Computed values

According to GGA-PBEsol, CaGd₃Se₄ [Cmmm, no. 65] (remark: not the ground state) has a DOS near EF (about ±0.2 eV) of 1.166 states/eV per atom, a spin polarisation near the Fermi level of -68.97 %, a G_VRH of 43.25 GPa, a Hill-averaged Young's modulus of 107.7 GPa, a maximum atom-resolved spin moment of 6.807 μB and a Poisson's ratio from the Hill-averaged bulk and shear moduli of 0.245.
According to r²SCAN, CrCoRh2 [I4/mmm] has a formation enthalpy of -0.07 eV per atom.